PBEsol predicts that NiCr₂S₄ in Fd-3m (remark: doubtful) has a volume of the unit cell of 869.5 Å³ and a number of atoms in the cell of 56.

r2SCAN+rVV10 gives BaAgAuTe2 in Pnma a volume of the conventional unit cell (Z = 4) of 585.4 Å³ and a volume per atom of 29.27 Å³.

r2SCAN+rVV10 gives CsAcGeS₄ in P2₁/m a unit cell volume (14 atoms) of 412.9 Å³.

r2SCAN+rVV10 predicts that Sr2SbI in P63/mmc has a volume of the unit cell of 317.0 Å³, a number of atoms in the cell of 8 and a volume per atom of 39.62 Å³.

LDA predicts that Ca₂CdZnO₂S₂ in P3m1 has a unit-cell volume of 139.6 Å³ and a number of formula units Z of 1.

MS1 predicts that K2HgSiS4 in I-42m has a volume of the unit cell of 459.0 Å³, a number of formula units Z of 2 and a volume per atom of 28.69 Å³.

r2SCAN+rVV10 predicts that CsTa₄Si₈N₁₆ in P-6m2 has a unit cell volume (Z = 1) of 381.6 Å³.

HSE06 predicts that RbKNaSb in P63mc has a unit cell volume (8 atoms) of 318.7 Å³ and a volume per atom of 39.84 Å³.

r²SCAN gives Na2Li2IrO4 in C2/m a unit-cell volume of 200.5 Å³, a number of atoms in the cell of 18 and a volume per atom of 11.14 Å³.

PBEsol predicts that Ac₄Se₃STe₂ in Cm has a unit cell volume of 676.7 Å³, a number of formula units Z of 2 and a volume per atom of 33.83 Å³.

r²SCAN predicts that YVGe in P4/nmm has a cell volume V (6 atoms) of 116.6 Å³ and a volume per atom of 19.44 Å³.

r²SCAN gives BaMgSn2Se6 in P1 a unit-cell volume (Z = 1) of 310.2 Å³.

r2SCAN+U predicts that Sr₃CaMn₂W₂O₁₂ in P1 has a unit cell volume (20 atoms) of 255.2 Å³.

r²SCAN gives BaCaPd₂O₅ in P2₁/m a cell volume (Z = 2) of 243.5 Å³.

rev-vdW-DF2 predicts that Bi2Te3-type In₂Te₃ in R-3m has a unit-cell volume (hexagonal axes) of 462.7 Å³ and a number of atoms in the cell of 15.

PBEsol predicts that ZnCS₃ in R-3c has a conventional cell volume (hexagonal axes) of 501.4 Å³, a number of formula units Z of 6 and a volume per atom of 16.71 Å³.

MACE-MPA-0 (machine-learned potential) predicts that wurtzite GaN in P63mc has a conventional cell volume of 46.70 Å³ and a number of formula units Z of 2.

r2SCANh gives Ta₃O₇F in Cmmm a conventional cell volume of 263.3 Å³ and a number of atoms in the cell of 22.

r2SCAN+D4 gives Hg₅Al₂Br₈ in P-1 a unit cell volume (15 atoms) of 488.9 Å³.

rev-vdW-DF2 predicts that ZrSeTe in P3m1 has a unit-cell volume (3 atoms) of 84.90 Å³.

r²SCAN gives ScNi₂ in Fd-3m a unit cell volume of 321.1 Å³, a number of atoms in the cell of 24 and a volume per atom of 13.38 Å³.

B1WC gives MgTiN₂ in R-3m a unit-cell volume (hexagonal axes) of 114.7 Å³, a number of formula units Z of 3 and a volume per atom of 9.556 Å³.

PBEsol gives MgAlSi in Pnma a unit cell volume (Z = 4) of 210.5 Å³.

r²SCAN predicts that Hf₂ZrRuN₄ in P-6m2 has a volume of the unit cell (Z = 1) of 91.21 Å³.